{"formula": "Mo2Sn3Pb", "sg": "Fmm2", "xc": "PET-OMat-S (machine-learned potential)", "conventional cell volume (Z = 4) [Å³]": 518.9}
{"formula": "Al3 As1 Ge1 Mg1 Te2", "sg": "#4", "xc": "HSE", "conventional cell volume (16 atoms) [Å³]": 435.7, "volume per atom [Å³]": 27.23}
{"formula": "MgCu2-type LuAl2", "xc": "GGA-PBE", "conventional cell volume (24 atoms) [Å³]": 465.8, "volume per atom [Å³]": 19.41}
{"formula": "Zr5In3", "sg": "Fmmm", "xc": "r²SCAN", "conventional cell volume [Å³]": 714.4, "number of formula units Z": 4, "volume per atom [Å³]": 22.32}
{"formula": "Ce2PtGa", "sg": "Amm2", "xc": "r²SCAN", "conventional cell volume [Å³]": 199.2, "number of atoms in the cell": 8}
{"formula": "boron nitride", "sg": "#187", "xc": "GFN1-xTB (tight binding)", "conventional cell volume [Å³]": 37.04, "number of formula units Z": 2, "volume per atom [Å³]": 9.260}
{"formula": "Hg1 Se4 Zn3", "sg": "#6", "xc": "PET-OMat-S+D3(BJ) (machine-learned potential)", "conventional cell volume [Å³]": 194.0, "number of formula units Z": 1}
{"formula": "Cd1 N5 Sc5", "sg": "#123", "xc": "r²SCAN", "conventional cell volume [Å³]": 138.2, "number of formula units Z": 1}
{"formula": "Ag1 Si1 Y1", "sg": "#189", "xc": "PET-OMat-S (machine-learned potential)", "conventional cell volume [Å³]": 181.1, "number of atoms in the cell": 9}
{"formula": "rock-salt barium monoxide", "sg": "#225", "xc": "DFT-LDA", "conventional cell volume (Z = 4) [Å³]": 160.5}
{"formula": "Br6 Li1 V2", "sg": "#162", "xc": "r2SCAN+U+rVV10", "conventional cell volume (9 atoms) [Å³]": 222.8, "volume per atom [Å³]": 24.76}
{"formula": "Nb4 W5", "sg": "#139", "xc": "HSE", "conventional cell volume [Å³]": 297.9, "number of atoms in the cell": 18}